HfSnSi2O7 in C2, holes / HSE06 with spin–orbit coupling / absolute Seebeck coefficient S(T = 300 K) at doping level N = 1e+18 cm⁻³ 658 μV K⁻¹ / absolute Seebeck coefficient S(T = 300 K) at doping level N = 1e+19 cm⁻³ 461 μV K⁻¹ / absolute Seebeck coefficient S(T = 300 K) at doping level N = 1e+20 cm⁻³ 269 μV K⁻¹ / absolute Seebeck coefficient S(T = 300 K) at doping level N = 1e+21 cm⁻³ 109 μV K⁻¹
V2FeCoP2 in #26 / r2SCAN / ρλ figure of merit along the worst transport axis 148 ×10⁻¹⁶ Ω m²
Zr3Fe2Si4 in #12 / r2SCAN / ρλ figure of merit along the worst transport axis 37.0 ×10⁻¹⁶ Ω m²
MgCoTi(AsO4)3 in R3c / r2SCAN+U / bulk modulus B 123 GPa
ScZrTcRu in #216 / r2SCAN / mean atomic volume 17.0 Å³ per atom
YVW2O8 in P2/c / HSE06 / calculated band gap 0.93 eV
CsHSi2O5 in #62 / r2SCAN / shear elastic modulus 13.8 GPa / Young modulus 36.0 GPa / Poisson's ratio σ 0.30 / density 3.16 g/cm3 / bulk modulus 29.4 GPa / universal anisotropy index A^U 1.2
BaFe2(PO4)2 in #152 / r2SCAN+U / net spin moment 0.00 μ_B/atom
MgRh2Sn4 in #166 / r2SCAN / color coordinate L* 74 / a* 8 / b* (CIELAB color) -1 / CIE 1976 a,b chroma 8
Sr2SeS in P4/mmm / r2SCAN+rVV10 / Se 4p PDOS per atom integrated over occupied states 5.5 / barycentre of the filled part of the Se 4p band referenced to the valence band edge Ev -1.19 eV / S 3p PDOS per atom integrated over occupied states 5.5 / barycentre of the filled part of the S 3p band referenced to the valence band edge Ev -1.10 eV
CdGaSbSe in #29 / r2SCAN+rVV10 / bulk modulus B 53 GPa
RbNaTlSb in #160 / r2SCAN+rVV10 / mn* parallel to the (001) plane 0.31 mₑ / electron effective mass along the c axis 0.45 mₑ
a-B45C37H18 (at.%, ρ = 2.397 g/cm³) / r2SCAN+rVV10 (remark: a learned potential made the glass) / Young modulus 325.014 GPa / average coordination number 4.475 / average bond length d_avg 1.645 Å / formation energy relative to the pure elements 0.306 eV/atom / hydrostatic stress (compression positive) 10.749 GPa
Rb2TlBiO4 in #82 / r2SCAN with spin–orbit coupling / valence-band spin splitting 0.00 meV / spin-splitting parameter α of the valence band 0.08 eV Å / spin-orbit-induced spin splitting in the conduction band 290 meV
BaCuIrO5 in #2 / r2SCAN / E_form -1.37 eV/atom
CdBeSe2 in Pna21, Br on Se's site, site 4a at 0.05 0.6 0.66, in the growth that favours it most / r2SCAN with HSE06 band edges (remark: further charges may be stable) / formation energy with the Fermi level at midgap 0.45 eV